First-principles data

Formula; Space group; Functional; Result
PbCl2F2; #139; r²SCAN+rVV10; "unit cell volume 258.7 Å³; number of atoms in the cell 10; volume per atom 25.87 Å³"
Ba2TiVS6; #164; DFT (PBEsol); "unit cell volume 214.2 Å³; number of atoms in the cell 10; volume per atom 21.42 Å³"
ordered Cd0.5Zn0.5Te; #160; PET-MAD-S 1.6 (machine-learned potential); "unit cell volume (hexagonal axes, 12 atoms) 381.1 Å³; volume per atom 31.76 Å³"
Cu5Mn2O10; P-1; r²SCAN+U; "unit cell volume (17 atoms) 197.5 Å³; volume per atom 11.62 Å³"
VAlSi30C32; #215; r²SCAN+rVV10; "unit cell volume 665.0 Å³; number of formula units Z 1; volume per atom 10.39 Å³"
zinc-blende AlP; -; GFN1-xTB (tight binding); "unit cell volume 172.0 Å³; number of atoms in the cell 8"
ReSb4; #2; MACE-MPA-0 (machine-learned potential); "unit cell volume 265.7 Å³; number of atoms in the cell 10"
WN2; #194; DFT (PBE); unit cell volume (6 atoms) 57.49 Å³